MoPt (Pmma) (+3% biaxial strain in the (001) plane) was studied in mBEEF, where its DOS within ~0.2 eV of EF equals 0.736 states/eV per atom, its average vF equals 3.595 10⁵ m/s, its strain-induced change in total energy equals 47.61 meV/atom and its average in-plane stress (tensile positive) equals 16.23 GPa.

Within WC, hexagonal RuCoNi2 (P-6m2) is found to have a DOS within ~0.2 eV of EF of 1.325 states/eV per atom, an average vF of 2.554 10⁵ m/s, a DOS spin polarization near EF of -35.95 % and a maximum local spin moment of 1.722 μ_B.